Simulation summary

- potassium cerium yttrium telluride (K$_{3}$CeY$_{3}$Te$_{8}$) (R$\bar{3}$m, no. 166): r2SCAN+rVV10 nearest neighbours (Y–Te) 3.08 Å, nearest neighbours (Ce–Te) 3.10 Å, nearest neighbours (K–Te) 3.48 Å
- CaFeGe$_{2}$O$_{6}$ (P2$_{1}$/c, no. 14): r2SCAN+U nearest neighbours (Ge–O) 1.71 Å, nearest neighbours (Fe–O) 2.01 Å, nearest neighbours (Ca–O) 2.36 Å
- Y6AsP2S3 (C2/m): r2SCAN nearest neighbours (Y–P) 2.78 Å, nearest neighbours (Y–S) 2.81 Å, nearest neighbours (Y–As) 2.83 Å
- Y$_{6}$InAs$_{2}$Te$_{3}$ (C2/m, no. 12): r2SCAN+rVV10 nearest neighbours (Y–As) 2.87 Å, nearest neighbours (Y–In) 2.99 Å, nearest neighbours (Y–Te) 3.06 Å
- vanadium (V) (Fd$\bar{3}$m, no. 227): r2SCAN nearest neighbours (V–V) 2.44 Å
- AgTi2S4 (C2/m): r2SCAN nearest neighbours (Ti–S) 2.43 Å, nearest neighbours (Ag–S) 2.64 Å
- ScMnCo$_{4}$ intermetallic (F$\bar{4}$3m, no. 216): r2SCAN nearest neighbours (Co–Co) 2.39 Å, nearest neighbours (Mn–Co) 2.81 Å, nearest neighbours (Sc–Co) 2.81 Å